DFT results

PbSn4SeTe4 (I4mm) / r2SCAN (remark: doubtful: the gap is so narrow that the bands may be inverted) / average electron effective mass 0.20 m0